DFT results

IrNi (Pmmn) | DFT-HSE06 | incompressibility 291 GPa
Ga3AlP3Sb (R3m) | HISS | volume 22 Å3/atom
HgPbCsBr5 (No. 15) | r2SCAN+rVV10 | principal EFG component Vzz at the Cs site 5.76 ×10²¹ V/m² | electric field gradient asymmetry η at the cesium nucleus 0.00 | Cs quadrupolar coupling constant CQ (absolute value) 0.477 MHz | highest NQR transition frequency for Cs 0.102 MHz | principal EFG component Vzz at the Pb site -20.2 ×10²¹ V/m² | electric field gradient asymmetry η at the lead nucleus 0.13
SrNb2O3(PO4)2 (R-3m), electrons | HSE06+SOC | thermoelectric power at room temperature and a carrier density of 1e+18 cm⁻³ -512 μV/K | thermoelectric power at room temperature and a carrier density of 1e+19 cm⁻³ -316 μV/K | thermoelectric power at room temperature and a carrier density of 1e+20 cm⁻³ -139 μV/K | thermoelectric power at room temperature and a carrier density of 1e+21 cm⁻³ -128 μV/K
K3CoO3 (P63/m) | r2SCAN+U | ab-plane hole mass 14 m_e
NbFeGa (P-62m) | DFT-r2SCAN | Curie–Weiss temperature -1090 K
Co3C2O10Se2 (No. 12), at 600 K | r2SCAN+U | third-order force as a percentage of the second-order force for classical thermal displacements 19 | 4ph percentage of the scattering rate of heat-carrying modes 24 | Wigner coherence term as a percentage of total κL 27
SmCa3Sb3 (No. 9) | r2SCAN+rVV10 shifted to the HSE06 gap (remark: 4f levels left out) | calculated onset energy in excess of the band gap Eg 0.32 eV | direct-transition absorption onset at α = 10 × 10⁴ cm⁻¹ 1.55 eV | α_dir(589 nm) 33 per μm | ideal PCE at 0.5 μm absorber thickness (direct transitions only) 21.5 %
ScBaSe2F (No. 123) | DFT-r2SCAN | convex hull distance ΔE_hull 4 meV per atom | cohesive energy of the solid 5.17 eV/atom | D_calc 4.99 g/cm^3
AuPdTi2La (No. 107) | DFT-PBEsol | frequency of the lowest Γ-point optical mode (negative values denote imaginary frequencies) 88.67 cm⁻¹
BaNi2HfO6 (Pmm2) | r2SCAN+U | maximum local moment m_max 1.67 μ_B | magnetization 0.00 T | energy by which FM order is favored over the best competing order -66 meV per magnetic atom
PtGeSe (No. 29) | DFT-r2SCAN | maximum thickness-shear electromechanical coupling coefficient k² 0.3 % | maximum clamped-film piezoelectric constant e31,f 0.34 C m⁻² | energy-harvesting figure of merit FOM_max 0.5 GPa